* Zr2Co3Ni4 [Fmmm]: r²SCAN main component Vzz of the EFG tensor at Zr 3.73 ×10²¹ V/m², Zr quadrupolar asymmetry parameter ηQ 0.31, absolute value of eQV_zz/h at the zirconium nucleus 15.9 MHz, highest-frequency Zr NQR line 4.67 MHz, main component Vzz of the EFG tensor at Ni 2.52 ×10²¹ V/m², Ni quadrupolar asymmetry parameter ηQ 0.54
* LaMg12 [I4/mmm]: r²SCAN main component Vzz of the EFG tensor at La 1.28 ×10²¹ V/m², La quadrupolar asymmetry parameter ηQ 0.00, absolute value of eQV_zz/h at the lanthanum nucleus 6.40 MHz, highest-frequency La NQR line 1.37 MHz
* Cu2Au3Al2 [Immm]: r²SCAN main component Vzz of the EFG tensor at Cu 2.44 ×10²¹ V/m², Cu quadrupolar asymmetry parameter ηQ 0.24, absolute value of eQV_zz/h at the copper nucleus 13.0 MHz, highest-frequency Cu NQR line 6.55 MHz, main component Vzz of the EFG tensor at Al -1.31 ×10²¹ V/m², Al quadrupolar asymmetry parameter ηQ 0.47
* SrPd2Al [P6_3/mmc]: r²SCAN main component Vzz of the EFG tensor at Sr -7.70 ×10²¹ V/m², Sr quadrupolar asymmetry parameter ηQ 0.00, absolute value of eQV_zz/h at the strontium nucleus 56.8 MHz, highest-frequency Sr NQR line 9.46 MHz, main component Vzz of the EFG tensor at Pd 5.62 ×10²¹ V/m², Pd quadrupolar asymmetry parameter ηQ 0.00
* Ag9InAl2 [P4/mmm]: r²SCAN main component Vzz of the EFG tensor at Al 0.11 ×10²¹ V/m², Al quadrupolar asymmetry parameter ηQ 0.00, absolute value of eQV_zz/h at the aluminum nucleus 0.386 MHz, highest-frequency Al NQR line 0.116 MHz
* KGeBr3 [P21/m]: r2SCAN+rVV10 main component Vzz of the EFG tensor at K -0.69 ×10²¹ V/m², K quadrupolar asymmetry parameter ηQ 0.15, absolute value of eQV_zz/h at the potassium nucleus 1.00 MHz, highest-frequency K NQR line 0.503 MHz, main component Vzz of the EFG tensor at Ge -8.40 ×10²¹ V/m², Ge quadrupolar asymmetry parameter ηQ 0.08
* SrCoNi2 [R-3m]: r²SCAN main component Vzz of the EFG tensor at Sr -10.6 ×10²¹ V/m², Sr quadrupolar asymmetry parameter ηQ 0.00, absolute value of eQV_zz/h at the strontium nucleus 77.9 MHz, highest-frequency Sr NQR line 13.0 MHz, main component Vzz of the EFG tensor at Co 4.43 ×10²¹ V/m², Co quadrupolar asymmetry parameter ηQ 0.00
* TiNbSnN [P-6m2]: r²SCAN main component Vzz of the EFG tensor at Ti 1.25 ×10²¹ V/m², Ti quadrupolar asymmetry parameter ηQ 0.00, absolute value of eQV_zz/h at the titanium nucleus 7.48 MHz, highest-frequency Ti NQR line 1.60 MHz, main component Vzz of the EFG tensor at Nb 1.61 ×10²¹ V/m², Nb quadrupolar asymmetry parameter ηQ 0.00
* ordered Zr0.25Ti0.75Ni3 [P4/mmm]: r²SCAN main component Vzz of the EFG tensor at Zr -0.34 ×10²¹ V/m², Zr quadrupolar asymmetry parameter ηQ 0.00, absolute value of eQV_zz/h at the zirconium nucleus 1.44 MHz, highest-frequency Zr NQR line 0.432 MHz
* KNaTeO3·3H2O [P31c]: r²SCAN main component Vzz of the EFG tensor at K -1.39 ×10²¹ V/m², K quadrupolar asymmetry parameter ηQ 0.00, absolute value of eQV_zz/h at the potassium nucleus 2.03 MHz, highest-frequency K NQR line 1.01 MHz, main component Vzz of the EFG tensor at Na 0.25 ×10²¹ V/m², Na quadrupolar asymmetry parameter ηQ 0.00
* SrGaOsO6 [P312]: r²SCAN main component Vzz of the EFG tensor at Sr -0.79 ×10²¹ V/m², Sr quadrupolar asymmetry parameter ηQ 0.01, absolute value of eQV_zz/h at the strontium nucleus 5.80 MHz, highest-frequency Sr NQR line 0.967 MHz, main component Vzz of the EFG tensor at Ga -0.68 ×10²¹ V/m², Ga quadrupolar asymmetry parameter ηQ 0.57
* AcPuN2Br [P2_1/m]: r²SCAN main component Vzz of the EFG tensor at Ac 17.8 ×10²¹ V/m², Ac quadrupolar asymmetry parameter ηQ 0.82, main component Vzz of the EFG tensor at Br 3.63 ×10²¹ V/m², Br quadrupolar asymmetry parameter ηQ 0.76, absolute value of eQV_zz/h at the bromine nucleus 27.1 MHz, highest-frequency Br NQR line 14.8 MHz
* La2Mn2Co15 [R-3m]: r²SCAN main component Vzz of the EFG tensor at La 8.69 ×10²¹ V/m², La quadrupolar asymmetry parameter ηQ 0.00, absolute value of eQV_zz/h at the lanthanum nucleus 43.3 MHz, highest-frequency La NQR line 9.27 MHz, main component Vzz of the EFG tensor at Mn 4.82 ×10²¹ V/m², Mn quadrupolar asymmetry parameter ηQ 0.00
* BiSc4N3 [P6_3/mmc]: r²SCAN main component Vzz of the EFG tensor at Bi -60.3 ×10²¹ V/m², Bi quadrupolar asymmetry parameter ηQ 0.00, absolute value of eQV_zz/h at the bismuth nucleus 615 MHz, highest-frequency Bi NQR line 103 MHz
* Na2RhO3 [C2/m]: r²SCAN main component Vzz of the EFG tensor at Rh -6.96 ×10²¹ V/m², Rh quadrupolar asymmetry parameter ηQ 0.04
* YCoSn2 [Cmcm]: r²SCAN main component Vzz of the EFG tensor at Sn 15.1 ×10²¹ V/m², Sn quadrupolar asymmetry parameter ηQ 0.48
* RbKNaCl3 [P2_1/m]: r2SCAN+rVV10 main component Vzz of the EFG tensor at Rb 1.61 ×10²¹ V/m², Rb quadrupolar asymmetry parameter ηQ 0.23, absolute value of eQV_zz/h at the rubidium nucleus 5.19 MHz, highest-frequency Rb NQR line 2.62 MHz, main component Vzz of the EFG tensor at K -0.83 ×10²¹ V/m², K quadrupolar asymmetry parameter ηQ 0.23
* ordered CaMg0.5Zn0.5 [Cmcm]: r²SCAN main component Vzz of the EFG tensor at Ca -0.86 ×10²¹ V/m², Ca quadrupolar asymmetry parameter ηQ 0.76, absolute value of eQV_zz/h at the calcium nucleus 0.852 MHz, highest-frequency Ca NQR line 0.171 MHz, main component Vzz of the EFG tensor at Mg -0.91 ×10²¹ V/m², Mg quadrupolar asymmetry parameter ηQ 0.48
* AgMo6Se8 Chevrel phase: r²SCAN main component Vzz of the EFG tensor at Ag -11.4 ×10²¹ V/m², Ag quadrupolar asymmetry parameter ηQ 0.00, main component Vzz of the EFG tensor at Mo 2.50 ×10²¹ V/m², Mo quadrupolar asymmetry parameter ηQ 0.23, absolute value of eQV_zz/h at the molybdenum nucleus 1.33 MHz, highest-frequency Mo NQR line 0.395 MHz
* Hf6FeZn2 [P-62m]: r²SCAN main component Vzz of the EFG tensor at Fe 7.00 ×10²¹ V/m², Fe quadrupolar asymmetry parameter ηQ 0.01, main component Vzz of the EFG tensor at Zn 6.93 ×10²¹ V/m², Zn quadrupolar asymmetry parameter ηQ 0.03, absolute value of eQV_zz/h at the zinc nucleus 20.5 MHz, highest-frequency Zn NQR line 6.13 MHz
* Ba2RhN [P4/mmm]: r2SCAN+rVV10 main component Vzz of the EFG tensor at Ba -28.0 ×10²¹ V/m², Ba quadrupolar asymmetry parameter ηQ 0.21, absolute value of eQV_zz/h at the barium nucleus 160 MHz, highest-frequency Ba NQR line 80.5 MHz, main component Vzz of the EFG tensor at Rh -17.6 ×10²¹ V/m², Rh quadrupolar asymmetry parameter ηQ 0.00
* Eu2PtSi3 [P6/mmm]: r²SCAN main component Vzz of the EFG tensor at Si -1.64 ×10²¹ V/m²
* Hf4CN [Imma]: r²SCAN main component Vzz of the EFG tensor at C -0.76 ×10²¹ V/m², C quadrupolar asymmetry parameter ηQ 0.02, main component Vzz of the EFG tensor at N -0.91 ×10²¹ V/m², N quadrupolar asymmetry parameter ηQ 0.03, absolute value of eQV_zz/h at the nitrogen nucleus 0.448 MHz, highest-frequency N NQR line 0.339 MHz
* KTlGeTe2S [C2/m]: r2SCAN+rVV10 main component Vzz of the EFG tensor at K 1.23 ×10²¹ V/m², K quadrupolar asymmetry parameter ηQ 0.34, absolute value of eQV_zz/h at the potassium nucleus 1.80 MHz, highest-frequency K NQR line 0.914 MHz, main component Vzz of the EFG tensor at Tl 5.05 ×10²¹ V/m², Tl quadrupolar asymmetry parameter ηQ 0.93
* CsAg2ZrCl8 [P-1]: r2SCAN+rVV10 main component Vzz of the EFG tensor at Cs 6.72 ×10²¹ V/m², Cs quadrupolar asymmetry parameter ηQ 0.87, absolute value of eQV_zz/h at the cesium nucleus 0.557 MHz, highest-frequency Cs NQR line 0.110 MHz, main component Vzz of the EFG tensor at Ag -5.49 ×10²¹ V/m², Ag quadrupolar asymmetry parameter ηQ 0.66
* MgRh2Bi4 [R-3m]: r2SCAN+rVV10 main component Vzz of the EFG tensor at Mg -2.72 ×10²¹ V/m², Mg quadrupolar asymmetry parameter ηQ 0.00, absolute value of eQV_zz/h at the magnesium nucleus 13.1 MHz, highest-frequency Mg NQR line 3.93 MHz, main component Vzz of the EFG tensor at Rh 2.18 ×10²¹ V/m², Rh quadrupolar asymmetry parameter ηQ 0.00
* SrIrPdSi2 [I-4m2]: r²SCAN main component Vzz of the EFG tensor at Sr -3.52 ×10²¹ V/m², Sr quadrupolar asymmetry parameter ηQ 0.00, absolute value of eQV_zz/h at the strontium nucleus 26.0 MHz, highest-frequency Sr NQR line 4.33 MHz, main component Vzz of the EFG tensor at Pd 2.97 ×10²¹ V/m², Pd quadrupolar asymmetry parameter ηQ 0.00
* Y3Sc3CuTe2 [P-62m]: r²SCAN main component Vzz of the EFG tensor at Cu 2.89 ×10²¹ V/m², Cu quadrupolar asymmetry parameter ηQ 0.00, absolute value of eQV_zz/h at the copper nucleus 15.4 MHz, highest-frequency Cu NQR line 7.68 MHz, main component Vzz of the EFG tensor at Te -9.11 ×10²¹ V/m², Te quadrupolar asymmetry parameter ηQ 0.00
* Ba3TiSn2O9 [P-3m1]: r²SCAN main component Vzz of the EFG tensor at Ti 0.36 ×10²¹ V/m², Ti quadrupolar asymmetry parameter ηQ 0.00, absolute value of eQV_zz/h at the titanium nucleus 2.15 MHz, highest-frequency Ti NQR line 0.460 MHz, main component Vzz of the EFG tensor at Sn -0.19 ×10²¹ V/m², Sn quadrupolar asymmetry parameter ηQ 0.00
* EuEr2S4 [Pnma]: r²SCAN main component Vzz of the EFG tensor at Eu -1.60 ×10²¹ V/m², Eu quadrupolar asymmetry parameter ηQ 0.36, absolute value of eQV_zz/h at the europium nucleus 34.9 MHz, highest-frequency Eu NQR line 10.2 MHz
* CaHfAsP [R3m]: r²SCAN main component Vzz of the EFG tensor at Ca -0.16 ×10²¹ V/m², Ca quadrupolar asymmetry parameter ηQ 0.00, absolute value of eQV_zz/h at the calcium nucleus 0.162 MHz, highest-frequency Ca NQR line 0.035 MHz, main component Vzz of the EFG tensor at Hf -4.29 ×10²¹ V/m², Hf quadrupolar asymmetry parameter ηQ 0.00
* Na2TlCrF8 [Cmmm]: r2SCAN+U main component Vzz of the EFG tensor at Na 0.42 ×10²¹ V/m², Na quadrupolar asymmetry parameter ηQ 0.34, absolute value of eQV_zz/h at the sodium nucleus 1.05 MHz, highest-frequency Na NQR line 0.537 MHz, main component Vzz of the EFG tensor at Tl 33.4 ×10²¹ V/m², Tl quadrupolar asymmetry parameter ηQ 0.76